Hg2MgSTe2 (I-4m2) by PET-OMat-S (machine-learned potential) => volume of the conventional unit cell (Z = 2) 391.1 Å³
Ca5Ga2Bi (I4/mcm) by r²SCAN => unit-cell volume 958.4 Å³, number of formula units Z 4
InGa4P5 (R3m) by PBE => conventional cell volume (hexagonal axes) 664.2 Å³, number of atoms in the cell 30
CsFe2SbP (Cmcm) by PET-OMat-S (machine-learned potential) => cell volume (Z = 4) 485.4 Å³
Sr3Ga2O6 (I4/mmm) by r2SCAN+rVV10 => volume of the unit cell 297.0 Å³, number of formula units Z 2
CoNiCu2 (P4mm) by SevenNet-l3i5 (machine-learned potential) => unit cell volume (Z = 1) 45.26 Å³, volume per atom 11.31 Å³
wurtzite AlP (P63mc) by PET-OMat-S (machine-learned potential) => volume of the conventional unit cell (Z = 2) 83.54 Å³, volume per atom 20.89 Å³
Sc4CSeS (Imma) by PBEsol => unit cell volume (28 atoms) 531.0 Å³
Ga4PAs3 (Amm2) by PET-OMat-S (machine-learned potential) => volume of the conventional unit cell 368.9 Å³, number of atoms in the cell 16
SbAsCl3F5 (P21/m) by r2SCAN+D4 => conventional cell volume 403.2 Å³, number of atoms in the cell 20
Cd3HgSTe3 (Pm) by PET-OMAD-S (machine-learned potential) => unit-cell volume 254.1 Å³, number of formula units Z 1
InGaPSb (Cm) by vdW-DF-cx => cell volume 444.1 Å³, number of atoms in the cell 16
CaAg8Ga4 (I4/mmm) by r²SCAN => unit cell volume 463.6 Å³, number of formula units Z 2, volume per atom 17.83 Å³
Li2ThO3 (Cmmm) by r²SCAN => unit cell volume (12 atoms) 163.1 Å³
Ca3ZnAl3Ge2 (P-62m) by PBEsol => cell volume (Z = 1) 183.0 Å³
CaMgFeH6 (F-43m) by PBEsol => volume of the conventional unit cell (Z = 4) 293.0 Å³, volume per atom 8.139 Å³
RhOF (P63mc) by optB86b-vdW => unit cell volume (Z = 2) 72.42 Å³
Heusler Ni2TiAl by rev-vdW-DF2 => cell volume V (16 atoms) 201.8 Å³
jacobsite (MnFe2O4) by PBE => unit cell volume 603.1 Å³, number of atoms in the cell 56
Pd3P2S8 (P-3m1) by vdW-DF-cx => volume of the unit cell (Z = 1) 292.4 Å³
Sc4YN5 (C2/m) by PET-MAD-S 1.6 (machine-learned potential) => conventional cell volume 239.4 Å³, number of formula units Z 2
GeSi2 (P-3m1) by GFN1-xTB (tight binding) => unit cell volume 136.7 Å³, number of atoms in the cell 6
LiO2 (Fm-3m) by LDA => cell volume V (Z = 4) 89.87 Å³
Y2PtAu3Ga4 (P-4m2) by r²SCAN => volume of the unit cell (10 atoms) 192.6 Å³